Calculated properties

When Sr2CuReN4 (P2_1/m, No. 11) is calculated with r2SCAN, the mean Bader basin volume (Sr) is 17.1 Å³, the mean Bader basin volume (Cu) is 13.7 Å³, the mean Bader basin volume (Re) is 12.3 Å³ and the mean Bader basin volume (N) is 15.6 Å³.

We ran r2SCAN+rVV10 on MnCr4Te8 (R-3m, No. 166) and found that its mean Bader basin volume (Mn) is 13.1 Å³, its mean Bader basin volume (Cr) is 12.2 Å³ and its mean Bader basin volume (Te) is 34.8 Å³.

When CaLa2NiPt8 (R-3m, No. 166) is calculated with r2SCAN, the mean Bader basin volume (Ca) is 13.6 Å³, the mean Bader basin volume (La) is 19.2 Å³, the mean Bader basin volume (Ni) is 12.7 Å³ and the mean Bader basin volume (Pt) is 20.0 Å³.

When La2TiVO6 (P2_1/c, No. 14) is calculated with r2SCAN+U, the mean Bader basin volume (La) is 17.6 Å³, the mean Bader basin volume (Ti) is 6.7 Å³, the mean Bader basin volume (V) is 9.0 Å³ and the mean Bader basin volume (O) is 12.2 Å³.

When CPONCl2 (P2_1/c, No. 14) is calculated with r2SCAN+rVV10, the mean Bader basin volume (C) is 5.3 Å³, the mean Bader basin volume (P) is 15.1 Å³, the mean Bader basin volume (O) is 18.7 Å³, the mean Bader basin volume (N) is 17.8 Å³ and the mean Bader basin volume (Cl) is 31.3 Å³.

When Mg7Zn2 (P-3m1, No. 164) is calculated with r2SCAN, the mean Bader basin volume (Zn) is 42.4 Å³.

We ran r2SCAN on Sr8Ga16S31 (P1, No. 1) and found that its mean Bader basin volume (Sr) is 19.6 Å³, its mean Bader basin volume (Ga) is 13.3 Å³ and its mean Bader basin volume (S) is 30.1 Å³.

We ran r2SCAN on hexagonal-diamond Ge and found that its mean Bader basin volume (Ge) is 22.8 Å³.

When Hf2AlB6 (P6/mmm) is calculated with r2SCAN, the mean Bader basin volume (Hf) is 11.3 Å³, the mean Bader basin volume (Al) is 4.4 Å³ and the mean Bader basin volume (B) is 9.6 Å³.

When Ag5(PO4)Se (P4/nmm, No. 129) is calculated with r2SCAN, the mean Bader basin volume (Ag) is 18.9 Å³, the mean Bader basin volume (P) is 2.8 Å³, the mean Bader basin volume (O) is 12.9 Å³ and the mean Bader basin volume (Se) is 22.9 Å³.

We ran r2SCAN+rVV10 on SrAg2Sb2 (P4/nmm, No. 129) and found that its mean Bader basin volume (Sr) is 20.9 Å³, its mean Bader basin volume (Ag) is 22.8 Å³ and its mean Bader basin volume (Sb) is 31.0 Å³.

We ran r2SCAN on Ag6AlF8 (P-3m1, No. 164) and found that its mean Bader basin volume (Ag) is 19.1 Å³, its mean Bader basin volume (Al) is 3.0 Å³ and its mean Bader basin volume (F) is 13.1 Å³.

We ran r2SCAN on Sc3RhIr2Sn3 (P-62m, No. 189) and found that its mean Bader basin volume (Sc) is 10.7 Å³, its mean Bader basin volume (Rh) is 20.4 Å³, its mean Bader basin volume (Ir) is 26.2 Å³ and its mean Bader basin volume (Sn) is 20.9 Å³.

When BaGa7 (C2/m, No. 12) is calculated with r2SCAN, the mean Bader basin volume (Ba) is 27.4 Å³ and the mean Bader basin volume (Ga) is 20.9 Å³.

We ran r2SCAN+rVV10 on PtSc6I10 (P-1) and found that its mean Bader basin volume (Pt) is 36.9 Å³, its mean Bader basin volume (Sc) is 12.0 Å³ and its mean Bader basin volume (I) is 44.4 Å³.

When ZrCuGa (Imm2) is calculated with r2SCAN, the mean Bader basin volume (Zr) is 14.9 Å³, the mean Bader basin volume (Cu) is 16.1 Å³ and the mean Bader basin volume (Ga) is 18.1 Å³.

When SrCa4Co2N4 (P4/ncc, No. 130) is calculated with r2SCAN, the mean Bader basin volume (Sr) is 21.1 Å³, the mean Bader basin volume (Ca) is 14.0 Å³, the mean Bader basin volume (Co) is 23.2 Å³ and the mean Bader basin volume (N) is 19.5 Å³.

We ran r2SCAN+rVV10 on Sb2F7 (P2_1/m, No. 11) and found that its mean Bader basin volume (Sb) is 15.1 Å³ and its mean Bader basin volume (F) is 14.6 Å³.

We ran r2SCAN on Li4Bi2O5 (P-1, No. 2) and found that its mean Bader basin volume (Li) is 3.1 Å³, its mean Bader basin volume (Bi) is 21.5 Å³ and its mean Bader basin volume (O) is 17.3 Å³.

We ran r2SCAN on PdGeSe (Pca2_1, No. 29) and found that its mean Bader basin volume (Pd) is 17.9 Å³, its mean Bader basin volume (Ge) is 16.4 Å³ and its mean Bader basin volume (Se) is 21.9 Å³.

We ran r2SCAN+rVV10 on MgPaI6 (C2/m, No. 12) and found that its mean Bader basin volume (Mg) is 6.7 Å³, its mean Bader basin volume (Pa) is 22.3 Å³ and its mean Bader basin volume (I) is 48.9 Å³.

When InVF6 (Fm-3m, No. 225) is calculated with r2SCAN+U, the mean Bader basin volume (In) is 11.0 Å³, the mean Bader basin volume (V) is 7.8 Å³ and the mean Bader basin volume (F) is 16.1 Å³.

We ran r2SCAN on La4NiZn3 (P4/mmm) and found that its mean Bader basin volume (La) is 24.8 Å³, its mean Bader basin volume (Ni) is 23.9 Å³ and its mean Bader basin volume (Zn) is 26.5 Å³.

We ran r2SCAN+rVV10 on OsBr5Cl (P-1, No. 2) and found that its mean Bader basin volume (Os) is 15.2 Å³, its mean Bader basin volume (Br) is 31.4 Å³ and its mean Bader basin volume (Cl) is 28.6 Å³.